Calculated properties

ZnPo (P6_3mc, No. 186) | r2SCAN+rVV10 shifted to the HSE06 gap | theoretical onset above band gap 0.09 eV | onset of direct absorption at 10 per μm 2.46 eV | direct absorption at 589 nm 7.5 per μm | efficiency of an ideal solar cell 0.5 μm thick by direct absorption 15.4 %
LiCe2O2S2 (C2/m) | r2SCAN meta-GGA | electrons per atom (filled shells, Ce 5d) 1.4 | band centre from the Fermi level (filled shells, Ce 5d) -3.96 eV | electrons per atom (filled shells, Ce 4f) 1.0 | band centre from the Fermi level (filled shells, Ce 4f) -1.39 eV | electrons per atom (filled shells, O 2p) 4.7 | band centre from the Fermi level (filled shells, O 2p) -4.19 eV